Calculated properties

LaAgTe2 (P-421m) by r2SCAN+rVV10 → unit cell volume 265.4 Å³, number of formula units Z 2
ZnPt₂Sc₂ (C2/m, no. 12) by MACE-MPA-0 (machine-learned potential) → cell volume V 183.7 Å³, number of atoms in the cell 10, volume per atom 18.37 Å³
TiSnPb₂O₆ (P4mm, no. 99) by DFT-PBE → unit cell volume 137.7 Å³, number of atoms in the cell 10, volume per atom 13.77 Å³
GeScGaS₄ (R3m, no. 160) by rVV10 → unit-cell volume (hexagonal axes, Z = 3) 444.9 Å³, volume per atom 21.18 Å³